First-principles data

- BeAl2S4 (space group Pnma): r2SCANh net magnetic moment 0.00 μB per formula unit
- Zn2GaAl3 (space group Cmcm): optB86b-vdW net magnetic moment 0.00 μB per formula unit
- SrPtGa6 (space group No. 123): r2SCAN+rVV10 net magnetic moment 0.00 μB per formula unit
- CsV3SnSb4 (space group No. 191): r2SCAN+rVV10 net magnetic moment 0.00 μB per formula unit
- Zr2AuIn2 (space group No. 115): r2SCAN meta-GGA net magnetic moment 0.00 μB per formula unit
- Tl2CoSnTe4 (space group I-42m): DFT (PBEsol) net magnetic moment 0.00 μB per formula unit
- zircon GdVO4: DFT (PBEsol) (remark: other calculations of this phase find no net moment) net magnetic moment 7.00 μB per formula unit
- ZrSn2O6 (space group Pbcn): r2SCAN meta-GGA net magnetic moment 0.00 μB per formula unit
- LiInSi2O6 pyroxene: HSE06 hybrid DFT net magnetic moment 0.00 μB per formula unit
- Tl2HgSiSe4 (space group No. 121): r2SCAN+rVV10 net magnetic moment 0.00 μB per formula unit
- CsNO3 (space group No. 59): r2SCAN+rVV10 net magnetic moment 0.00 μB per formula unit
- NiTa2Te2 (space group No. 10): DFT (PBE) net magnetic moment 0.00 μB per formula unit
- Sc6Pt5 (space group No. 139): r2SCAN+rVV10 (remark: the magnetic order is undecided) net magnetic moment 0.00 μB per formula unit
- LiAgGa2Te4 (space group No. 82): r2SCAN meta-GGA net magnetic moment 0.00 μB per formula unit
- Ir3Fe (space group No. 63): DFT (PBEsol) net magnetic moment 0.00 μB per formula unit
- Cs2Pa3IrO12 (space group No. 12): r2SCAN meta-GGA net magnetic moment 0.00 μB per formula unit
- LuBi8In3Nb4O28 (space group No. 10): HSE06 hybrid DFT net magnetic moment 0.00 μB per formula unit
- V2TiMoS8 (space group No. 25): vdW-DF2 (remark: another spin order may be lower) net magnetic moment 1.47 μB per formula unit
- In2Sn (space group P-3m1): r2SCAN meta-GGA net magnetic moment 0.00 μB per formula unit
- La6ThO10(O2) (space group No. 10): r2SCAN meta-GGA net magnetic moment 0.00 μB per formula unit
- Li5Tl3Br12 (space group No. 2): r2SCAN+rVV10 net magnetic moment 0.00 μB per formula unit
- ZnAl2GeN4 (space group No. 7): r2SCAN+rVV10 net magnetic moment 0.00 μB per formula unit
- FrMnHP3O10 (space group No. 5): r2SCAN+U net magnetic moment 0.00 μB per formula unit
- VSn2S4Se2 (space group No. 164): HSE06+D3(BJ) (remark: another spin order may be lower) net magnetic moment 1.00 μB per formula unit